Ca4TeSF4 (Cmmm) | mBEEF (remark: doubtful) | electron effective mass: 1.49 m_e
keatite (silicon dioxide) | PBEsol | electron effective mass: 0.54 m_e [experimental value: SiO2 (amorphous): electron mass = 0.5 m_e (film, tunnelling effective mass, thermally grown thin oxide, Fowler-Nordheim tunnelling)]
TiW$_2$O$_8$ (P$\bar{3}$m1), keeping the ZrW$_2$O$_8$ lattice | N12 | electron effective mass: 1.05 m_e
LiTiPdIn (F$\bar{4}$3m) | PBEsol | electron effective mass: 1.73 m_e
As2SnSe5 (P1) | TM | electron effective mass: 0.55 m_e
COS (R3m), +2% biaxial strain in the (10-10) plane, other dimensions held | r2SCAN+D3(BJ) | electron effective mass: 1.73 m_e
ZnAl$_2$Se$_3$S (Cm) | MN15-L | electron effective mass: 0.44 m_e
NaAgPbCdCl$_6$ (R3) | SOGGA | electron effective mass: 0.94 m_e
Mg$_2$PuIrO$_8$ (Cmmm) | r²SCAN | electron effective mass: 2.70 m_e
KH$_4$F$_5$ (I4$_1$/a) | r²SCAN | electron effective mass: 0.64 m_e
AlGeP (R3m) | r²SCAN | electron effective mass: 0.28 m_e
YIn$_3$Se$_6$ (P2$_1$/m) | r2SCAN+rVV10 | electron effective mass: 0.13 m_e
Sr$_2$AgAs (Fm$\bar{3}$m) | r²SCAN (remark: doubtful: the gap is so narrow that the bands may be inverted) | electron effective mass: 0.15 m_e
KAlH4 (I41/a) | r²SCAN | electron effective mass: 0.73 m_e
monoclinic CAsF₅N₂OS₂ (P2₁/c, No. 14) | vdW-DF (remark: doubtful) | electron effective mass: 5.44 m_e
Rb$_3$LaY$_2$S$_6$ (C2/m) | r2SCAN+rVV10 | electron effective mass: 0.61 m_e
CaSnO3 (P4/mbm) | TASK | electron effective mass: 0.33 m_e
Li$_4$CoGeO$_6$ (C2) | r2SCAN+U | electron effective mass: 15.00 m_e
Na2PtC6N6 (P-31m), +1.5% biaxial strain in the (0001) plane | HSE06 | electron effective mass: 3.38 m_e
C$_{10}$H$_{12}$N$_2$O$_6$S$_2$ (P2$_1$/c) | r2SCAN+rVV10 | electron effective mass: 1.90 m_e
ordered MoTe$_{1.75}$Se$_{0.25}$ (Cm), (100) plane strained biaxially by -1.2% | r²SCAN (remark: doubtful) | electron effective mass: 0.52 m_e
Ba$_6$Cu$_2$AuBi$_3$ (Immm) | r²SCAN (remark: doubtful) | electron effective mass: 0.16 m_e
ordered Mg$_{0.75}$Hg$_{0.25}$Te$_{0.25}$Se$_{0.75}$ (Ima2) | r²SCAN | electron effective mass: 0.16 m_e
Ba$_2$LaInSe$_5$ (Cmc2$_1$) | r2SCAN+rVV10 | electron effective mass: 0.27 m_e
CdMg3SeTe3 (P3m1) | PBEsol | electron effective mass: 0.15 m_e
LiAcSbH (P3m1) | r²SCAN | electron effective mass: 0.34 m_e
K$_2$LiCdCl$_5$ (Cmc2$_1$) | r2SCAN+rVV10 | electron effective mass: 0.53 m_e
C$_{10}$H$_9$N$_3$O$_2$ (P$\bar{1}$) | r2SCAN+rVV10 | electron effective mass: 5.00 m_e
K$_3$AcNp$_2$S$_6$ (C2/m) | r2SCAN+rVV10 | electron effective mass: 0.49 m_e
Ni2Fe3Cr(PO4)6 (R3) | r2SCAN+U | electron effective mass: 19.00 m_e
C4H6N4O3S2 (P-1) | rVV10 | electron effective mass: 2.69 m_e
CaBi$_2$O$_6$ (P$\bar{3}$1m), +1% biaxial (10$\bar{1}$0) strain at constant perpendicular cell length | TM | electron effective mass: 0.34 m_e